DFT results

At the r2SCAN with spin–orbit coupling level, holes in SnGeO3 (P21/c) shows a peak thermoelectric power factor per relaxation time at 300 K of 7.4 ×10¹⁰ W/(m K² s), a peak thermoelectric power factor per relaxation time at 600 K of 16 ×10¹⁰ W/(m K² s) and a peak thermoelectric power factor per relaxation time at 900 K of 22 ×10¹⁰ W/(m K² s).
According to r2SCAN with HSE06 band edges, lanthanum replacing barium in Ba₄Ti₃O₁₀ (No. 42) (site 8c at 0 0.07 0) (remark: further charges may be stable) has a N_unpaired (q = +1) of 0.00 and a N_unpaired (q = 0) of 1.